Formula & Symmetry & Method & Calculated excess of the least direct gap over the band gap by G0W0, before the exciton [eV] \\
\hline
monoclinic SrSeO₃ & No. 11 & G₀W₀@r²SCAN & 0.00 \\
monoclinic AgSbSO₂F₆ & No. 14 & G₀W₀@r²SCAN & 0.08 \\
KTaOBr4 & C2 & G₀W₀@r²SCAN & 0.00 \\